Computed values

## Cu2MnSnS4 (copper manganese tin sulfide) (Aem2, No. 39)
PBEsol results
remark: another spin order may be lower
magnetic moment: 4.12 μB per formula unit

## Sr5(AsO4)3Cl (P63/m)
r²SCAN results
net magnetic moment: 0.00 μB per formula unit

## Fe2IrCu (P4/mmm, No. 123)
r²SCAN results
magnetic moment: 0.00 μB/formula unit

## Mn5S6 (P-31c, No. 163)
r²SCAN results
total magnetic moment per formula unit: 0.00 μB

## Au8(AsO4)7(PO4) (C2, No. 5)
HSE06 results
total magnetic moment per formula unit: 0.00 μB

## Ag2FeCrF7 (Imma, No. 74)
PBE+U results
remark: another spin order may be lower
magnetic moment per formula unit: 7.00 μB

## Cd3TeSe2 (Cmc21, No. 36)
r2SCAN+rVV10 results
net magnetic moment: 0.00 μB/formula unit

## Co2NiCu (R3m, No. 160)
HSE06 results
remark: other calculations of this phase find no net moment
magnetic moment: 4.58 μB/formula unit